{"formula": "cubic BaF2", "sg": "Fm-3m, No. 225", "xc": "r2SCAN+rVV10", "net moment per formula unit [μB]": 0.00}
{"formula": "Sr3CuNb2O9", "sg": "C2/m, No. 12", "xc": "r2SCAN", "net moment per formula unit [μB]": 0.00}
{"formula": "FeGa7(BAs4O16)(AsO4)5", "sg": "C2, No. 5", "xc": "r2SCAN", "remark": "the magnetic order is undecided", "net moment per formula unit [μB]": 5.00}
{"formula": "L12 PtNi3", "sg": "Pm-3m, No. 221", "xc": "PBEsol", "net moment per formula unit [μB]": 2.41}
{"formula": "Sc2In2Zr2N3", "sg": "P-3m1", "xc": "r2SCAN", "net moment per formula unit [μB]": 0.00}
{"formula": "Ti2InH2", "sg": "I4/mmm, No. 139", "xc": "r2SCAN", "net moment per formula unit [μB]": 0.00}
{"formula": "Co2FeAl", "sg": "Cmmm, No. 65", "xc": "SCAN", "remark": "another spin order may be lower", "net moment per formula unit [μB]": 5.07}
{"formula": "CrPt6Pb", "sg": "P4/mmm, No. 123", "xc": "WC", "remark": "another spin order may be lower", "net moment per formula unit [μB]": 2.80}
{"formula": "NaLiCl2", "sg": "I41/amd, No. 141", "xc": "r2SCAN0", "net moment per formula unit [μB]": 0.00}
{"formula": "Co2IrZn", "sg": "P4/mmm, No. 123", "xc": "LDA", "remark": "another spin order may be lower", "net moment per formula unit [μB]": 3.65}
{"formula": "NiRh2S4", "sg": "Fd-3m", "xc": "r2SCAN+rVV10", "net moment per formula unit [μB]": 0.00}
{"formula": "MnPt7", "sg": "I4/mmm", "xc": "r2SCAN", "net moment per formula unit [μB]": 0.00}
{"formula": "MgCuSiO4", "sg": "Imma, No. 74", "xc": "PBEsol", "remark": "another spin order may be lower", "net moment per formula unit [μB]": 1.00}
{"formula": "Mn3MoN4", "sg": "Pnma", "xc": "r2SCAN", "net moment per formula unit [μB]": 0.00}
{"formula": "FeZn7Ge4O16", "sg": "P-1, No. 2", "xc": "PBE+U", "remark": "another spin order may be lower", "net moment per formula unit [μB]": 4.00}
{"formula": "FeCo5Pt6", "sg": "Immm, No. 71", "xc": "r2SCAN", "net moment per formula unit [μB]": 15.76}
{"formula": "KRuO3", "sg": "P21/m, No. 11", "xc": "TPSS", "remark": "another spin order may be lower", "net moment per formula unit [μB]": 1.01}
{"formula": "WTeF4", "sg": "I4mm, No. 107", "xc": "r2SCAN+rVV10", "net moment per formula unit [μB]": 0.00}
{"formula": "Sc6GeSe5", "sg": "C2/m, No. 12", "xc": "r2SCAN", "net moment per formula unit [μB]": 0.00}
{"formula": "Cs2CoCrSe4", "sg": "Fddd, No. 70", "xc": "r2SCAN+rVV10", "net moment per formula unit [μB]": 0.00}
{"formula": "AlCrSbO6", "sg": "P312, No. 149", "xc": "r2SCAN+U", "net moment per formula unit [μB]": 0.00}
{"formula": "Ba2B6O11", "sg": "Pc, No. 7", "xc": "r2SCAN", "net moment per formula unit [μB]": 0.00}
{"formula": "MnV5B8", "sg": "C2, No. 5", "xc": "r2SCAN", "remark": "another spin order may be lower", "net moment per formula unit [μB]": 2.51}
{"formula": "Sc3Mg5Cu5Sn8", "sg": "R3m, No. 160", "xc": "r2SCAN", "net moment per formula unit [μB]": 0.00}